Simulation summary

According to HSE06+D3, InSeCl (Cm) has a unit cell volume of 451.6 Å³, a number of atoms in the cell of 18 and a volume per atom of 25.09 Å³.

At the r2SCAN+U level, pyrochlore tungsten(VI) oxide shows a unit cell volume (Z = 16) of 1076 Å³.

According to PBE+U, V4Cu3BaO12 (No. 148) has a volume of the conventional unit cell (hexagonal axes, 60 atoms) of 633.6 Å³ and a volume per atom of 10.56 Å³.

According to r2SCAN+rVV10, TiTaSe (P4/nmm) has a volume of the unit cell (Z = 2) of 111.0 Å³ and a volume per atom of 18.50 Å³.